DFT results

PBE+D3(BJ) run on TeCrO₆ (Pm, no. 6) finished: unit cell volume = 115.7 Å³, number of formula units Z = 1, volume per atom = 14.46 Å³
DFT (PBEsol) run on GaTa₃ (Cmcm, no. 63) finished: unit cell volume = 270.1 Å³, number of atoms in the cell = 16, volume per atom = 16.88 Å³
PET-OMAD-S (machine-learned potential) run on stannic sulfide (I4/mcm, no. 140) finished: unit-cell volume = 260.4 Å³, number of atoms in the cell = 12
PBE0 run on NbAcO₄ (I4₁/a, no. 88) finished: unit cell volume (Z = 4) = 365.5 Å³, volume per atom = 15.23 Å³
Stillinger-Weber (force field) run on ZnHg₄S₅ (R3m, no. 160) finished: volume of the unit cell (hexagonal axes, 30 atoms) = 718.5 Å³
DFT (r2SCAN) run on Au₂YBa (P4/mmm, no. 123) finished: volume of the unit cell = 108.1 Å³, number of atoms in the cell = 4, volume per atom = 27.03 Å³
r2SCAN+rVV10 run on PdBa₄ (P2/m, no. 10) finished: conventional cell volume = 262.6 Å³, number of atoms in the cell = 5, volume per atom = 52.53 Å³
SevenNet-0 (machine-learned potential) run on SiZrO₄ (P-4m2, no. 115) finished: cell volume (Z = 1) = 62.93 Å³, volume per atom = 10.49 Å³
GAM run on HfCuSiP (P4/nmm) finished: unit-cell volume (8 atoms) = 110.5 Å³
hybrid DFT (HSE06) run on NaIBr2 (P63/mmc) finished: cell volume (8 atoms) = 308.7 Å³
PET-MAD-S 1.6 (machine-learned potential) run on Si₄SnGe₃ (P2₁/m, no. 11) finished: conventional cell volume = 365.1 Å³, number of atoms in the cell = 16, volume per atom = 22.82 Å³
DFT (r2SCAN) run on TaSb (P-6m2, no. 187) finished: cell volume (2 atoms) = 42.02 Å³, volume per atom = 21.01 Å³
DFT (r2SCAN) run on Pt₂ThB₂C (I4/mmm, no. 139) finished: unit cell volume = 159.8 Å³, number of atoms in the cell = 12
hybrid DFT (HSE06) run on In₃BN₃P (P3m1, no. 156) finished: unit cell volume = 117.3 Å³, number of formula units Z = 1
DFT (PBEsol) run on Mo2RhNi (P4/mmm) finished: conventional cell volume = 54.12 Å³, number of atoms in the cell = 4
DFT (r2SCAN) run on PaInO₄ (P2/c, no. 13) finished: unit-cell volume (12 atoms) = 154.2 Å³
PET-MAD-S 1.6 (machine-learned potential) run on GaInNAs (P3m1, no. 156) finished: volume of the conventional unit cell = 151.3 Å³, number of formula units Z = 2, volume per atom = 18.91 Å³
EAM (force field) run on Ni2Cu2Al (I4/mmm) finished: cell volume (10 atoms) = 127.2 Å³
DFT (r2SCAN) run on PaCm₄O₁₀ (I4/mmm, no. 139) finished: cell volume = 400.5 Å³, number of atoms in the cell = 30
r2SCAN+rVV10 run on Ni₅Sr₂Si₃ (P-3m1, no. 164) finished: volume of the conventional unit cell (20 atoms) = 331.6 Å³, volume per atom = 16.58 Å³
vdW-DF3-opt1 run on TiSn2S3Se3 (P3m1) finished: unit cell volume (9 atoms) = 206.0 Å³, volume per atom = 22.89 Å³
r2SCAN+rVV10 run on Sc5S7 (C2/m) finished: cell volume = 458.2 Å³, number of atoms in the cell = 24, volume per atom = 19.09 Å³
SevenNet-0 (machine-learned potential) run on CuAuPtSc (Pmmm, no. 47) finished: volume of the unit cell (Z = 1) = 64.96 Å³
MACE-MPA-0 (machine-learned potential) run on HgMg₄S₂Te₃ (Cm, no. 8) finished: unit-cell volume = 609.2 Å³, number of formula units Z = 2